Calculated properties

Formula & Space group & Case & Theory & Remark & Result \\
\hline
Ag$_{5}$Ir & Cmmm, #65 & - & PET-OMat-S (machine-learned potential) & - & cell volume per atom 17.1 Å^3/atom \\
K2AuAsS4 & P21/m & - & r2SCAN+rVV10 & - & per-axis rms displacement of K atoms from equilibrium at 298 K 0.178 Å; per-axis rms displacement of Au atoms from equilibrium at 298 K 0.160 Å; per-axis rms displacement of As atoms from equilibrium at 298 K 0.126 Å; per-axis rms displacement of S atoms from equilibrium at 298 K 0.167 Å \\
Bi$_{2}$CaSe$_{4}$ & R$\bar{3}$m, #166 & hole-type charge carriers & r2SCAN + spin-orbit coupling & The undoped crystal's own electrons and holes change the coefficient by 10 μV/K or more up to 10¹⁸ per cm³ at 600 K and up to 10¹⁹ at 900 K, and the second set's often at heavier doping and lower temperature too. Those values, of which some even have their sign reversed, hang on the gap, and on giving electrons and holes the same relaxation time. r2SCAN usually makes a gap too narrow. HSE06 gives these bands a gap of 0.58 eV & maximum S²σ/τ at room temperature 2.7 ×10¹⁰ W/(m K² s) \\
clinocervantite (O$_{2}$Sb) & - & O-site vacancy (V$_{\mathrm{O}}$), site 8f at 0.19 0.45 0.68 & DD-RSH-CAM & - & (2+/0) level relative to the valence band maximum 2.30 eV; (2+/0) level's depth below the conduction band minimum 1.94 eV; (0/−) level relative to the valence band maximum 2.91 eV; (0/−) level's depth below the conduction band minimum 1.33 eV; (−/2−) level relative to the valence band maximum 2.96 eV; (−/2−) level's depth below the conduction band minimum 1.28 eV \\
Tm3Ir & Pnma & - & DFT (r2SCAN) & metallic, and in good metals electrons carry most of the heat & B/G ratio 2.65; longitudinal elastic wave velocity (v$_{l}$) 3.06 km s⁻¹; shear wave velocity 1.53 km s⁻¹; mean sound velocity v$_{m}$ 1.72 km s⁻¹; Debye temperature (Θ$_{D}$) 175 K; minimum phonon thermal conductivity 0.40 W/m-K \\
BaMg2O3 & C2/m & - & DFT (r2SCAN) & - & enthalpy of formation -2.74 eV/atom \\
Br$_{6}$CeNaSr & P$\bar{3}$1c, #163 & - & r2SCAN+U & - & magnetization M 0.11 μB/atom \\
MgIn2O4 & Imma & Cu substituting for Mg, 1 in 4 & DFT (r2SCAN) & doubtful: the k-mesh, or the interpolation on it, may be too coarse & substitution energy 5.22 eV \\
Li3P7 & P212121 & Si on P's site, site 4a at 0.03 0.94 0.57 & hybrid DFT (HSE06) & further charges may be stable & (0/−) level relative to the valence band maximum 0.39 eV; (0/−) level's depth below the conduction band minimum 2.14 eV \\
MoAl & - & (100) film, about 8 Å thick, with Si for the outermost Al & vdW-DF-cx & - & mean density of states in a window of roughly ±0.2 eV centred on E$_{F}$ 0.747 states/eV per atom \\
MoSi2 on Si(001), with segregated Cl & - & - & r2SCAN with HSE06 band edges & this method failed its lab check & n-type SBH 0.68 eV; p-type SBH 0.44 eV \\
orthorhombic RuAs$_{2}$(010) on cubic GaP(110) & - & - & r2SCAN+rVV10 & - & work per unit area to separate the interface into two free surfaces 1.68 J/m2; minimum interfacial distance 2.46 Å; interface dipole -0.265 eV \\